Q: What does PBE0 give for C3 Ca1 N10 Si4 [P2]?
A: The cell volume is 493.9 Å³ and the number of atoms in the cell is 36.

Task: estimate the r2SCAN+rVV10 result for Li3SiTe3 [P-31m].
Answer: cell volume (Z = 2) 385.8 Å³

Q: What does DFT (r2SCAN) give for Ni1 Rh1 Sn4 [P4/mmm]?
A: The cell volume is 123.7 Å³ and the number of atoms in the cell is 6.

Task: estimate the DFT (r2SCAN) result for Ag4 Sr1 Zn1 [P-6m2].
Answer: cell volume (Z = 1) 126.5 Å³

Task: estimate the PET-OMat-S (machine-learned potential) result for Be1 Cu2 Ge1 Se2 Te2 [C2].
Answer: cell volume (16 atoms) 375.0 Å³

Q: What does DFT (r2SCAN) give for rhombohedral LaGaO3 [R-3c]?
A: The cell volume (hexagonal axes) is 353.7 Å³ and the number of atoms in the cell is 30.

Q: What does SCAN+rVV10 give for Cd1 Se3 Zn2 [P3m1]?
A: The cell volume is 145.4 Å³ and the number of formula units Z is 1.

Task: estimate the HSEsol result for Ca1 Se4 Sr1 [P2/c].
Answer: cell volume 332.3 Å³ and number of formula units Z 2

Task: estimate the r2SCAN+rVV10 result for RbLuCuSe3 [Cmcm].
Answer: cell volume (24 atoms) 624.0 Å³

Task: estimate the DFT (r2SCAN) result for Ag1 Be2 Ga1 Se4 [I-42m].
Answer: cell volume 332.7 Å³ and number of atoms in the cell 16

Task: estimate the DFT (r2SCAN) result for Ba4 Li1 Pb12 [Im-3m].
Answer: cell volume (Z = 2) 1114 Å³ and volume per atom 32.77 Å³

Q: What does DFT (r2SCAN) give for Al4 Ni1 Zn1 [I41/amd]?
A: The cell volume (Z = 4) is 384.0 Å³.

Task: estimate the PET-MAD-S 1.6 (machine-learned potential) result for Mo3 Ti4 [Cm].
Answer: cell volume 230.1 Å³ and number of atoms in the cell 14

Task: estimate the hybrid DFT (HSE06) result for Bi1 Ga1 In1 N1 [P3m1].
Answer: cell volume 93.05 Å³ and number of formula units Z 1

Task: estimate the PET-MAD-S 1.6+D3(BJ) (machine-learned potential) result for Ge1 O8 Si2 Sn1 [Cmmm].
Answer: cell volume 219.3 Å³ and number of atoms in the cell 24

Q: What does r2SCAN+rVV10 give for Ba1 P2 Sn2 [R-3m]?
A: The cell volume (hexagonal axes, 15 atoms) is 478.1 Å³ and the volume per atom is 31.87 Å³.

Q: What does MACE-MPA-0 (machine-learned potential) give for Co3 Ga4 V1 [P4/mmm]?
A: The cell volume (8 atoms) is 100.4 Å³.

Q: What does r2SCAN+D4 give for Mg2CdZn2Se5 [I-4m2]?
A: The cell volume is 500.6 Å³ and the number of formula units Z is 2.

Q: What does DFT (r2SCAN) give for Hg2Zn3Se3Te2 [Cm]?
A: The cell volume is 550.3 Å³, the number of formula units Z is 2 and the volume per atom is 27.52 Å³.

Q: What does DFT (r2SCAN) give for Ca1 Si4 Sr1 [P-3m1]?
A: The cell volume is 134.6 Å³ and the number of atoms in the cell is 6.

Q: What does r2SCAN+rVV10 give for S5 Sc5 Se1 [C2/m]?
A: The cell volume (22 atoms) is 427.2 Å³.

Q: What does r2SCAN+U give for Mg24Zn4CrV3O32 [Fmmm]?
A: The cell volume is 2432 Å³, the number of atoms in the cell is 256 and the volume per atom is 9.500 Å³.

Task: estimate the rVV10 result for Sn2ZrF8 [C2/m].
Answer: cell volume (Z = 2) 377.2 Å³

Task: estimate the DFT (PBEsol) result for barium zirconate (BaZrO3) [R-3].
Answer: cell volume (hexagonal axes) 480.3 Å³ and number of formula units Z 6

Task: estimate the r2SCAN+D3(BJ) result for krypton (Kr) [Fm-3m].
Answer: cell volume (4 atoms) 185.3 Å³

Task: estimate the DFT (r2SCAN) result for Cr1 Mn1 Pt6 [P4/mmm].
Answer: cell volume 119.2 Å³, number of formula units Z 1 and volume per atom 14.90 Å³

Q: What does MACE-MPA-0 (machine-learned potential) give for Cr1 Ga1 Ni2 [P4/mmm]?
A: The cell volume (4 atoms) is 49.62 Å³.

Q: What does LAK give for zinc silicon phosphide (ZnSiP2) [P-4m2]?
A: The cell volume is 77.69 Å³, the number of atoms in the cell is 4 and the volume per atom is 19.42 Å³.

Task: estimate the PET-OMat-S (machine-learned potential) result for Bi1 Cl1 Hg2 [R3m].
Answer: cell volume (hexagonal axes, Z = 3) 465.5 Å³

Q: What does r2SCAN50 give for CsYS2 [R-3m]?
A: The cell volume (hexagonal axes, 12 atoms) is 345.3 Å³ and the volume per atom is 28.77 Å³.

Q: What does r2SCAN+rVV10 give for nickel disulfide (NiS2) [R-3m]?
A: The cell volume (hexagonal axes, 9 atoms) is 151.2 Å³.

Task: estimate the DFT (PBEsol) result for Ag1 Cd2 In1 S4 [Pmn21].
Answer: cell volume 389.5 Å³ and number of formula units Z 2